Simulation summary

Ag1 Al3 Ga3 [P-1] was studied in DFT (r2SCAN), where its energy above hull equals 107 meV/atom, its cohesive energy equals 3.07 eV/atom, its states at Fermi level equals 0.34 per eV per atom, its unenhanced Sommerfeld coefficient equals 5.67 mJ/(mol K²) and its density equals 5.63 g/cm³.
C4H8CuF2N2O2 [P21/c] was studied in r2SCAN+rVV10, where its vibrational entropy (50 K) equals 27 J/(mol K), its vibrational entropy (100 K) equals 78 J/(mol K), its vibrational entropy (200 K) equals 167 J/(mol K), its vibrational entropy (298 K) equals 241 J/(mol K), its vibrational entropy (600 K) equals 424 J/(mol K) and its vibrational entropy (1000 K) equals 600 J/(mol K).
C1 Ca4 N4 [Pnma] was studied in DFT (r2SCAN), where its isochoric heat capacity (50 K) equals 25.2 J/(mol K), its isochoric heat capacity (100 K) equals 81.0 J/(mol K), its isochoric heat capacity (200 K) equals 146.7 J/(mol K), its isochoric heat capacity (298 K) equals 174.6 J/(mol K), its isochoric heat capacity (600 K) equals 203.4 J/(mol K) and its isochoric heat capacity (1000 K) equals 215.1 J/(mol K).
Au1 Bi2 Sb2 [C2/m] was studied in r2SCAN+rVV10, where its energy above hull equals 62 meV/atom, its cohesive energy equals 2.87 eV/atom, its states at Fermi level equals 0.48 per eV per atom, its unenhanced Sommerfeld coefficient equals 5.65 mJ/(mol K²), its density equals 10.2 g/cm³ and its formation energy with spin-orbit coupling equals 0.023 eV/atom.
Ru3 Sc2 Si3 Ti1 [Amm2] was studied in PBEsol+DMFT, where its electronic heat capacity coefficient γ equals 10.017 mJ/(mol K²).
C5 Hf8 [R-3m] was studied in DFT (r2SCAN), where its energy above hull equals 26 meV/atom, its cohesive energy equals 7.71 eV/atom, its states at Fermi level equals 0.30 per eV per atom, its unenhanced Sommerfeld coefficient equals 9.2 mJ/(mol K²), its density equals 12.48 g/cm³ and its formation energy with spin-orbit coupling equals -0.870 eV/atom.
La3Pd3Pt [Imm2] was studied in DFT (r2SCAN), where its energy above hull equals 64 meV/atom, its cohesive energy equals 5.18 eV/atom, its states at Fermi level equals 0.62 per eV per atom, its unenhanced Sommerfeld coefficient equals 10.22 mJ/(mol K²), its density equals 9.04 g/cm³ and its formation energy with spin-orbit coupling equals -0.912 eV/atom.
Within DFT (r2SCAN), neptunium tetraboride (NpB4) [P4/mbm] is found to have an energy above hull of 0.0 meV/atom, a cohesive energy of 6.42 eV/atom, a states at Fermi level of 0.21 per eV per atom, an unenhanced Sommerfeld coefficient of 2.45 mJ/(mol K²), a density of 9.03 g/cm³ and a formation energy with spin-orbit coupling of -0.580 eV/atom.